Calculated properties

crystal, symmetry, case, method, remark, result, expt.
CuNi₁₅Ge₄, "P4/mmm, no. 123", -, r2SCAN, -, copper electric field gradient (Vzz) -0.17 ×10²¹ V/m²; Cu-site field-gradient asymmetry parameter 0.00; Cu quadrupolar coupling constant CQ (absolute value) 0.909 MHz; highest zero-field quadrupole resonance frequency of the Cu nuclei 0.455 MHz, -
1L MoS₂ contacted by Ru(112̄0), -, -, r²SCAN+rVV10, -, work per unit area to rigidly separate the interface 2.235 J m-2; height of the monolayer above the substrate surface 1.939 Å; contact work function 4.454 eV; change in vacuum level upon adsorption of the 2D material 0.612 eV, -
In₂AgLiS₄, "I4̄, no. 82", -, HSE12s, -, volume per atom 23.8 Å³/atom, -
C15 Laves phase Ir₂Ce(111) slab, -, "terminated by a half layer of Ir, with Ce beneath", r2SCAN, -, "shift of the outer Ir atoms toward the vacuum, relative to the slab midplane -0.12 Å", -
AgLiS, "Cmme, no. 67", -, r2SCAN, -, hole effective mass along [100] 0.36 m0; hole effective mass along c 0.66 m0; mh* along b 0.75 m0, -
Ta₂Li₈O₉, "P1̄, no. 2", "Cl substituting for O (ClO), Wyck. 2i, x/a = 0.42, y/b = 0.36, z/c = 0.06", r²SCAN with HSE06 band edges, further charges may be stable, emission FWHM at 300 K for hole capture in charge state 0 0.73 eV, -
stannite copper cadmium tin selenide, "I4̄2m, no. 121", -, r2SCAN, -, "B/G ratio 2.75; vl 3.96 km/s; shear sound velocity 1.96 km/s; Debye-averaged speed of sound 2.20 km/s; Debye characteristic temperature 226 K; κL,min 0.52 W/m-K", -
CrZnKF₆, "P3̄1c, no. 163", -, r²SCAN+U, -, F c-axis RMS displacement at 298 K 0.148 Å; rms displacement of F perpendicular to c at 298 K 0.130 Å, -
RbPbZnBr5, C2/c, -, r²SCAN+rVV10, -, DOS-weighted average of E − E_VBM over occupied Zn 3d states -5.96 eV; 4p orbital population per Br atom (occupied states) 5.6; DOS-weighted average of E − E_VBM over occupied Br 4p states -1.75 eV, -
AgBa₂Si₃, "Fddd, no. 70", "B substituting for Si (BSi), Wyckoff site 16f, x = 0.12, y = 0.47, z = 0.12, optimal growth conditions for forming this defect", r²SCAN with HSE06 band edges, further charges may be stable, "formation energy (charge +1, Fermi level at VBM) 1.75 eV; formation energy (charge 0, Fermi level at VBM) 1.55 eV; formation energy (charge -1, Fermi level at VBM) 1.78 eV", -
rhombohedral bismuth selenide, -, -1.5% strain applied along the [11̄00] axis, HSE06+D3, -, lattice constant a 4.091 Å; lattice parameter c 29.67 Å; crystal density 7.514 g/cc; ⟨dNN⟩ 2.873 Å; shortest Bi–neighbor distance in the first coordination shell 2.826 Å; distance from Bi to its farthest first-shell neighbor 3.064 Å, "unstrained Bi2Se3 (tetradymite type, R-3m): a = 4.138, c = 28.64 Å (hexagonal axes); unstrained Bi2Se3 (tetradymite, R-3m): density = 7.51 g/cm³"
In₃Zr₅HfN₃, "Cm, no. 8", -, PBEsol, -, mean density of states in a window of roughly ±0.4 eV centred on EF 0.402 states/eV per atom; Voigt–Reuss–Hill shear modulus 86.80 GPa; VRH-averaged elastic modulus E 216.8 GPa; νH 0.249; polycrystalline P-wave velocity 5.582 km/s; transverse acoustic velocity vT in polycrystalline form 3.227 km/s, -
B2 AuY(100) slab, -, "terminated by a half layer of Au, with Y beneath", r2SCAN, -, E_vac − EF 4.10 eV, -
Gd2MoO6, I-42m, -, r2SCAN, has imaginary modes, frequency of the most unstable phonon mode -85 1/cm; upper limit of the phonon spectrum 979 1/cm; highest zone-center longitudinal optical phonon frequency 974 1/cm, -
Pr₂SiO₄Te, "Pbcm, no. 57", 300 K, r2SCAN, -, "κL,a 3.0 W/m-K; κ_lat (b axis) 3.1 W/m-K; lattice thermal conductivity along [001] 2.2 W/m-K", -
Fe6Pd3PtNi4, P1, -, HSE03, -, theoretical Eg 0.00 eV, -
Cu₂Si, "Cmcm, no. 63", -, r2SCAN, -, imaginary part of the interband dielectric function at 3 eV 16; imaginary part of the interband dielectric function at 5 eV 6.8, -
Na2PtSe2, Cmc21, "+2.4% uniaxial strain along [010], other dimensions held", r2SCAN, -, softest optical mode frequency at q = 0 (negative if unstable) 19.82 1/cm, -
brannerite-type zinc metavanadate, -, Mo substituting for vanadium (Mo(V)), HSE06, further charges may be stable, (1+/0) charge transition level above the VBM 2.86 eV; (1+/0) charge transition level below the CBM 1.13 eV, -
Sb₂InSn, "P4/mmm, no. 123", "biaxial ε∥ = -1%, (001) plane", HISS, -, mean in-plane stress σ∥ (positive = tensile) -1.782 GPa, -
zinc-blende CdS, F-43m, P on S's site, HSE06, -, (2+/1+) charge transition level above the VBM 0.44 eV; (2+/1+) charge transition level below the CBM 1.67 eV; (1+/0) charge transition level above the VBM 0.65 eV; (1+/0) charge transition level below the CBM 1.46 eV; (0/1-) charge transition level above the VBM 0.86 eV; (0/1-) charge transition level below the CBM 1.25 eV, "CdS (P63mc): defect level above the valence band = 600 meV, or 0.6 eV (for P, acceptor, deeper of two levels)"
Ti₃Hf₃GeSi₂, "P31m, no. 157", -, optB88-vdW, -, mean density of states in a window of roughly ±0.4 eV centred on EF 0.716 states/eV per atom, -
PuTbPBr₂, "P3m1, no. 156", -, r²SCAN+rVV10, -, 5d orbital population per Tb atom (occupied states) 2.0; 6d orbital population per Pu atom (occupied states) 2.1; 5f orbital population per Pu atom (occupied states) 5.4; centre of gravity of the occupied Pu 5f states with respect to the Fermi energy -0.96 eV; 3p orbital population per P atom (occupied states) 3.7; centre of gravity of the occupied P 3p states with respect to the Fermi energy -2.95 eV, -
SnIn₂S, "I4̄2d, no. 122", "biaxial ε∥ = -1.5%, (001) plane", r2SCAN, -, softest optical mode frequency at q = 0 (negative if unstable) 41.22 1/cm, -
AuPtTi₂, "P4/mmm, no. 123", -, r2SCAN, -, shear modulus 75.5 GPa; Young's modulus of elasticity 198 GPa; Poisson coefficient 0.31; crystal density 12.6 g/cc; inverse volume compressibility 176 GPa; Ranganathan–Ostoja-Starzewski anisotropy index 0.70, -
SnNbPb₂O₆, "P4/mmm, no. 123", -, r2SCAN, -, theoretical Eg 0.00 eV, -
potassium tetraperoxotantalate, "I4̄2m, no. 121", conduction electrons, r²SCAN with spin–orbit coupling, -, thermopower at 900 K for a doping level of 1e+18 cm⁻³ -783 uV/K; thermopower at 900 K for a doping level of 1e+19 cm⁻³ -585 uV/K; thermopower at 900 K for a doping level of 1e+20 cm⁻³ -388 uV/K; thermopower at 900 K for a doping level of 1e+21 cm⁻³ -198 uV/K, -
LiZnBO3, P-1, -, r2SCAN, -, electron DOS effective mass 0.50 m0; effective density of states at the conduction band edge at 300 K 8.9e+18 cm⁻³; energy separation to the next conduction band 2.37 eV; hole effective mass mp* 3.0 m0; hole density-of-states effective mass 8.6 m0; NV (300 K) 6.4e+20 cm⁻³, -
Mg2FeWO6, P21/c, -, r²SCAN+U, -, modulus of the Fe atomic spin moment with SO coupling 3.36 μB, -
PbPdF₆, "R3̄, no. 148", "+2% equibiaxial strain in (0001), other strain components zero", r2SCAN, -, theoretical Eg 2.06 eV, -
BiPdCa, "F4̄3m, no. 216", -, PET-OMat-S (machine-learned potential), -, softest optical mode frequency at q = 0 (negative if unstable) 95.24 1/cm, -
Cu3ZnCr8Se16, R3m, -, r2SCAN, -, shear modulus 30.1 GPa; Young's modulus of elasticity 80.2 GPa; Poisson coefficient 0.33; crystal density 5.69 g/cc; inverse volume compressibility 79.5 GPa; Ranganathan–Ostoja-Starzewski anisotropy index 0.02, -